full matrix elements in PBEsol, on HSE06's bands gives chalcopyrite CuBSe₂ (carriers: holes) a μ_h from full matrix elements of 790 cm²/Vs.